Computed values

Task: estimate the PBE result for Ti3W2SiC4 (P63/mmc) (without spin polarization).
Answer: density ρ 8.57 g/cm³, cohesive energy 7.37 eV atom⁻¹ and density of states at the Fermi level 0.41 per eV per atom

Q: What does PBEsol give for the (11-20) surface of GaAlP2 (P3m1) (5.8 Å film)?
A: The E_surf is 0.90 J m-2.

Q: What does PBEsol give for α-CsCl?
A: The static dielectric constant is 8.3.
In experiments on CsCl (Pm-3m), the static permittivity is 7.2 (infrared reflectivity oscillator fit).

Task: estimate the r2SCAN result for Ni3ZnGaGe (P-6m2).
Answer: density ρ 7.71 g/cm³, formation energy ΔE_cp relative to the most competing phases 27 meV/atom, cohesive energy 3.98 eV atom⁻¹ and density of states at the Fermi level 0.38 per eV per atom

Q: What does r2SCAN+rVV10 give for Cs2NaAlH6 (Fm-3m)?
A: The mean atomic volume is 15.5 Å³/atom.

Q: What does r2SCAN give for RbCo2P2 (I4/mmm)?
A: The phonon-limited resistivity at room temperature along the most conductive direction (r2SCAN) is 12.51 μΩ cm, the ratio of the largest to the smallest principal resistivity calculated with r2SCAN is 19.78, the phonon-limited resistivity at 77 K from the Ziman formula (r2SCAN) is 1.88 μΩ cm, the temperature coefficient of the phonon-limited resistivity at room temperature in r2SCAN is 0.401 % per K, the Drude scattering time τ at room temperature is 25.4 fs and the intraband plasma energy at the r2SCAN level is 3.25 eV.

Task: estimate the LDA result for K4CdSb2 (R-3m).
Answer: lowest optical phonon frequency at Γ (imaginary shown as negative) 24.34 1/cm

Q: What does PBEsol give for fcc La (Fm-3m) (+1% biaxial strain in the (001) plane) (remark: doubtful)?
A: The strain energy is 1.502 meV/atom.

Task: estimate the r2SCAN result for Ba3SrTi2Re2O12 (I-42d).
Answer: mean atomic volume 12.8 Å³/atom

Task: estimate the PBE result for C15b MgCu4Sn.
Answer: density ρ 7.42 g/cm³, formation energy ΔE_cp relative to the most competing phases -38 meV/atom, cohesive energy 3.26 eV atom⁻¹ and density of states at the Fermi level 0.16 per eV per atom

Task: estimate the r2SCAN result for TiVC2 (R-3m).
Answer: ΔH_f -0.76 eV atom⁻¹

Task: estimate the r2SCAN result for Na8Pd9Pb3 (Cmm2).
Answer: mean atomic volume 20.7 Å³/atom

Q: What does r2SCAN give for HfV2Ga4 (I4/mmm)?
A: The largest atom-resolved magnetic moment is 1.38 μB, the volume magnetization μ_0M is 0.00 T, the absolute value of the spin polarization at E_F is 0.0 % and the energy change from FM to the most stable non-FM ordering is -94 meV per magnetic atom.

Task: estimate the r2SCAN result for PdHg2 (P4/mmm).
Answer: ΔH_f -0.18 eV atom⁻¹

Q: What does PET-MAD-S 1.6 (machine-learned potential) give for ZnGeAsP (I212121)?
A: The G_VRH is 42.91 GPa, the VRH-averaged elastic modulus E is 106.9 GPa, the ν_VRH is 0.245, the polycrystalline longitudinal sound velocity is 5.167 km/s, the transverse sound velocity v_t of the polycrystalline aggregate is 3.001 km/s and the Debye temperature from elastic constants is 357.9 K.

Task: estimate the PBEsol result for hcp Hf (P63/mmc) (+4.5% shear strain between [0001] and [11-20]).
Answer: λ 0.471 and 300 K electron mean free path 4.382 nm
When unstrained Hf (P63/mmc) is measured, the electron–phonon coupling constant is 0.34 (by McMillan's formula, from Tc and Debye temperature, mu* = 0.13).